DFT results

* BaRu2Sn2B (space group P4/mmm): r²SCAN barium electric field gradient (Vzz) -6.37 ×10²¹ V/m², asymmetry parameter η of the Ba EFG tensor 0.00, absolute value of eQV_zz/h at the barium nucleus 36.3 MHz, highest NQR transition frequency for Ba 18.2 MHz, ruthenium electric field gradient (Vzz) 3.96 ×10²¹ V/m², asymmetry parameter η of the Ru EFG tensor 0.86
* Sr₂GaGeTe₅ (space group Cmc2₁, orthorhombic): r2SCAN+rVV10 gallium electric field gradient (Vzz) 2.57 ×10²¹ V/m², asymmetry parameter η of the Ga EFG tensor 0.68, absolute value of eQV_zz/h at the gallium nucleus 10.6 MHz, highest NQR transition frequency for Ga 5.71 MHz, germanium electric field gradient (Vzz) -5.34 ×10²¹ V/m², asymmetry parameter η of the Ge EFG tensor 0.22
* SrSn₃I₈ (space group R3̄m, rhombohedral): r2SCAN+rVV10 strontium electric field gradient (Vzz) 0.52 ×10²¹ V/m², asymmetry parameter η of the Sr EFG tensor 0.00, absolute value of eQV_zz/h at the strontium nucleus 3.82 MHz, highest NQR transition frequency for Sr 0.637 MHz, tin electric field gradient (Vzz) 0.91 ×10²¹ V/m², asymmetry parameter η of the Sn EFG tensor 0.45
* La₄ZnIn₂ (space group R3̄m, rhombohedral): r²SCAN zinc electric field gradient (Vzz) -0.01 ×10²¹ V/m², indium electric field gradient (Vzz) 0.44 ×10²¹ V/m², asymmetry parameter η of the In EFG tensor 0.00, absolute value of eQV_zz/h at the indium nucleus 8.21 MHz, highest NQR transition frequency for In 1.37 MHz
* Y₃Ga₂Al₃ (space group Cmcm, orthorhombic): r²SCAN gallium electric field gradient (Vzz) 3.13 ×10²¹ V/m², asymmetry parameter η of the Ga EFG tensor 0.11, absolute value of eQV_zz/h at the gallium nucleus 13.0 MHz, highest NQR transition frequency for Ga 6.49 MHz
* TiPt₈Zn₂ (space group C2/m, monoclinic): r²SCAN titanium electric field gradient (Vzz) -1.01 ×10²¹ V/m², asymmetry parameter η of the Ti EFG tensor 0.98, absolute value of eQV_zz/h at the titanium nucleus 6.01 MHz, highest NQR transition frequency for Ti 1.15 MHz, zinc electric field gradient (Vzz) -2.26 ×10²¹ V/m², asymmetry parameter η of the Zn EFG tensor 0.50
* Mg₆FeGa₂ (space group P6̄2m, hexagonal): r²SCAN iron electric field gradient (Vzz) 1.72 ×10²¹ V/m², asymmetry parameter η of the Fe EFG tensor 0.37, gallium electric field gradient (Vzz) 7.15 ×10²¹ V/m², asymmetry parameter η of the Ga EFG tensor 0.17, absolute value of eQV_zz/h at the gallium nucleus 29.6 MHz, highest NQR transition frequency for Ga 14.8 MHz
* CaPd₂As₂ (space group P4/nmm, tetragonal): r²SCAN calcium electric field gradient (Vzz) 0.38 ×10²¹ V/m², asymmetry parameter η of the Ca EFG tensor 0.00, absolute value of eQV_zz/h at the calcium nucleus 0.370 MHz, highest NQR transition frequency for Ca 0.079 MHz
* Ti₃IrAl₂N (space group Fd3̄m, cubic): r²SCAN titanium electric field gradient (Vzz) 1.77 ×10²¹ V/m², asymmetry parameter η of the Ti EFG tensor 0.57, absolute value of eQV_zz/h at the titanium nucleus 10.6 MHz, highest NQR transition frequency for Ti 2.19 MHz, aluminum electric field gradient (Vzz) 0.57 ×10²¹ V/m², asymmetry parameter η of the Al EFG tensor 0.00
* Rb₂Si₃B₂O₁₀ (space group Fdd2, orthorhombic): r²SCAN rubidium electric field gradient (Vzz) 2.34 ×10²¹ V/m², asymmetry parameter η of the Rb EFG tensor 0.77, absolute value of eQV_zz/h at the rubidium nucleus 7.55 MHz, highest NQR transition frequency for Rb 4.13 MHz, boron electric field gradient (Vzz) -0.114 ×10²¹ V/m², asymmetry parameter η of the B EFG tensor 0.55
* LaMg₂InGa (space group I4mm, tetragonal): r²SCAN lanthanum electric field gradient (Vzz) 7.26 ×10²¹ V/m², asymmetry parameter η of the La EFG tensor 0.00, absolute value of eQV_zz/h at the lanthanum nucleus 36.1 MHz, highest NQR transition frequency for La 7.75 MHz, magnesium electric field gradient (Vzz) -0.71 ×10²¹ V/m², asymmetry parameter η of the Mg EFG tensor 0.25
* BaMgIn₂Al (space group I4̄m2, tetragonal): r²SCAN barium electric field gradient (Vzz) 4.08 ×10²¹ V/m², asymmetry parameter η of the Ba EFG tensor 0.00, absolute value of eQV_zz/h at the barium nucleus 23.3 MHz, highest NQR transition frequency for Ba 11.6 MHz, magnesium electric field gradient (Vzz) -1.20 ×10²¹ V/m², asymmetry parameter η of the Mg EFG tensor 0.00
* CaIrF₆ (space group R3̄, rhombohedral): r²SCAN calcium electric field gradient (Vzz) -0.69 ×10²¹ V/m², asymmetry parameter η of the Ca EFG tensor 0.00, absolute value of eQV_zz/h at the calcium nucleus 0.679 MHz, highest NQR transition frequency for Ca 0.145 MHz, fluorine electric field gradient (Vzz) 16.8 ×10²¹ V/m², asymmetry parameter η of the F EFG tensor 0.19
* Na3Ca2USe6 (space group C2/m): r2SCAN+rVV10 calcium electric field gradient (Vzz) 0.57 ×10²¹ V/m², asymmetry parameter η of the Ca EFG tensor 0.14, absolute value of eQV_zz/h at the calcium nucleus 0.562 MHz, highest NQR transition frequency for Ca 0.120 MHz
* Ti3MoPt (space group Cmcm): r²SCAN molybdenum electric field gradient (Vzz) -2.16 ×10²¹ V/m², asymmetry parameter η of the Mo EFG tensor 0.20, absolute value of eQV_zz/h at the molybdenum nucleus 1.15 MHz, highest NQR transition frequency for Mo 0.342 MHz
* YAgAu₃ (space group P2₁/m, monoclinic): r²SCAN yttrium electric field gradient (Vzz) -0.54 ×10²¹ V/m², asymmetry parameter η of the Y EFG tensor 0.80, silver electric field gradient (Vzz) -1.86 ×10²¹ V/m²
* Sc4Co3Pd (space group P4/mmm): r²SCAN scandium electric field gradient (Vzz) 0.07 ×10²¹ V/m², asymmetry parameter η of the Sc EFG tensor 0.23, absolute value of eQV_zz/h at the scandium nucleus 0.383 MHz, highest NQR transition frequency for Sc 0.082 MHz, palladium electric field gradient (Vzz) 0.91 ×10²¹ V/m², asymmetry parameter η of the Pd EFG tensor 0.00
* C₁₁H₁₆BrClNOPt (space group P1̄, triclinic): r2SCAN+rVV10 nitrogen electric field gradient (Vzz) -5.05 ×10²¹ V/m², asymmetry parameter η of the N EFG tensor 0.21, absolute value of eQV_zz/h at the nitrogen nucleus 2.50 MHz, highest NQR transition frequency for N 2.01 MHz, oxygen electric field gradient (Vzz) 16.1 ×10²¹ V/m², asymmetry parameter η of the O EFG tensor 0.60
* CePd5Al2 (space group I4/mmm): r²SCAN aluminum electric field gradient (Vzz) -0.47 ×10²¹ V/m², asymmetry parameter η of the Al EFG tensor 0.01, absolute value of eQV_zz/h at the aluminum nucleus 1.67 MHz, highest NQR transition frequency for Al 0.502 MHz
* Ag₃Al (space group I4/mmm, tetragonal): r²SCAN aluminum electric field gradient (Vzz) -0.04 ×10²¹ V/m², asymmetry parameter η of the Al EFG tensor 0.00, absolute value of eQV_zz/h at the aluminum nucleus 0.149 MHz, highest NQR transition frequency for Al 0.045 MHz
* CaPdAg (space group Imma, orthorhombic): r²SCAN calcium electric field gradient (Vzz) -0.28 ×10²¹ V/m², asymmetry parameter η of the Ca EFG tensor 0.94, absolute value of eQV_zz/h at the calcium nucleus 0.275 MHz, highest NQR transition frequency for Ca 0.053 MHz, palladium electric field gradient (Vzz) -10.9 ×10²¹ V/m², asymmetry parameter η of the Pd EFG tensor 0.10
* La₂Au₄SnBi (space group P3̄m1, trigonal): r²SCAN lanthanum electric field gradient (Vzz) 1.43 ×10²¹ V/m², asymmetry parameter η of the La EFG tensor 0.00, absolute value of eQV_zz/h at the lanthanum nucleus 7.14 MHz, highest NQR transition frequency for La 1.53 MHz, tin electric field gradient (Vzz) -10.8 ×10²¹ V/m², asymmetry parameter η of the Sn EFG tensor 0.00
* Ag₃Bi₂GeTe₆ (space group C2/m, monoclinic): r2SCAN+rVV10 bismuth electric field gradient (Vzz) -3.92 ×10²¹ V/m², asymmetry parameter η of the Bi EFG tensor 0.36, absolute value of eQV_zz/h at the bismuth nucleus 40.0 MHz, highest NQR transition frequency for Bi 6.60 MHz, germanium electric field gradient (Vzz) 0.79 ×10²¹ V/m², asymmetry parameter η of the Ge EFG tensor 0.08
* WFe₄Al₃ (space group P4/mmm, tetragonal): r²SCAN tungsten electric field gradient (Vzz) 9.37 ×10²¹ V/m², asymmetry parameter η of the W EFG tensor 0.00